Calculated properties

We ran DFT (PBE) on FeCo7 (P-6m2) and found that its net magnetic moment per f.u. is 13.32 μ_B.